First-principles data

F9 In1 Mn1 Zr1 [P3m1, #156] by r²SCAN -> volume of the conventional unit cell (12 atoms) 211.1 Å³
O1 Pt4 S3 [I-42m, #121] by PET-OMAD-S (machine-learned potential) -> volume of the conventional unit cell 267.4 Å³, number of atoms in the cell 16
In4N3Sb [P3m1] by optB88-vdW -> volume of the conventional unit cell 167.4 Å³, number of atoms in the cell 8
Cd1 I6 Zn3 [P2<sub>1</sub>/m, #11] by r²SCAN+rVV10 -> volume of the conventional unit cell (20 atoms) 714.6 Å³, volume per atom 35.73 Å³